1. CrTi5MoN7 in R3m, No. 160: PET-OMat-S (machine-learned potential) lowest optical-branch frequency at the BZ center (negative for an imaginary mode) 84.34 cm⁻¹
2. La2Rh in R-3m, No. 166: optB88-vdW lowest optical-branch frequency at the BZ center (negative for an imaginary mode) 79.03 cm⁻¹
3. SnGe7C2 in I-4m2, No. 119, (100) plane strained biaxially by +2%: GGA-PBEsol lowest optical-branch frequency at the BZ center (negative for an imaginary mode) 27.58 cm⁻¹
4. Re2S2SeTe in P3m1: r2SCAN+rVV10 lowest optical-branch frequency at the BZ center (negative for an imaginary mode) 18.90 cm⁻¹
5. Ca2BiSb2 in Immm, No. 71: HISS lowest optical-branch frequency at the BZ center (negative for an imaginary mode) 48.94 cm⁻¹
6. Cd2Mg2S3Te in R3m, No. 160: r²SCAN lowest optical-branch frequency at the BZ center (negative for an imaginary mode) 26.24 cm⁻¹, average κL at 300 K 4.691 W/mK, κ_lat ⊥ c at 300 K 6.115 W/mK, directionally averaged lattice thermal conductivity at 300 K without isotope scattering 4.835 W/mK
7. Sc2Co3Ga in R-3m, No. 166, at 10 GPa: GGA-PBEsol lowest optical-branch frequency at the BZ center (negative for an imaginary mode) 121.1 cm⁻¹
8. Cd3ZnSe3Te in Cm, No. 8, uniaxial strain ε = -0.75% along [100]: GGA-PBEsol lowest optical-branch frequency at the BZ center (negative for an imaginary mode) 28.20 cm⁻¹
9. YFe2GeSi in I4mm, No. 107, (001) plane strained biaxially by -0.75%: MACE-MPA-0 (machine-learned potential) lowest optical-branch frequency at the BZ center (negative for an imaginary mode) 110.3 cm⁻¹
10. Rb2Zn2OSe2 in C2/m, No. 12, uniaxial strain ε = +1% along [100]: GGA-PBEsol lowest optical-branch frequency at the BZ center (negative for an imaginary mode) 67.70 cm⁻¹, average ε∞ 4.918, static refractive index n(0) averaged over directions 2.218
11. ScPd2Sb in Fm-3m: GGA-PBEsol lowest optical-branch frequency at the BZ center (negative for an imaginary mode) 81.82 cm⁻¹
12. AuAlSe2 in R-3m, No. 166: PET-OMat-S+D3(BJ) (machine-learned potential) lowest optical-branch frequency at the BZ center (negative for an imaginary mode) 44.33 cm⁻¹
13. IGZO (InGaZnO4) in R3m, No. 160: r2SCAN+D3(BJ) lowest optical-branch frequency at the BZ center (negative for an imaginary mode) 89.94 cm⁻¹, average ε∞ 4.059, static refractive index n(0) averaged over directions 2.015; vs experiment: InGaZnO4 (phase not stated): electronic permittivity = 3.6
14. NbWMo2Se8 in Pmm2, No. 25: GFN1-xTB (tight binding) lowest optical-branch frequency at the BZ center (negative for an imaginary mode) 15.75 cm⁻¹
15. Al2Se5 in I4/m, +2% uniaxial strain along [100]: r²SCAN lowest optical-branch frequency at the BZ center (negative for an imaginary mode) 81.54 cm⁻¹, average ε∞ 7.969, static refractive index n(0) averaged over directions 2.823
16. ScIrSn in F-43m: rev-vdW-DF2 lowest optical-branch frequency at the BZ center (negative for an imaginary mode) 132.2 cm⁻¹